Simulation summary

r²SCAN+rVV10 run on C16H12Cl3FeN2O2 in P-1 finished: energy above the hull (EAH) = 280 meV atom⁻¹, E_coh = 5.07 eV/atom, density = 1.80 g/cm3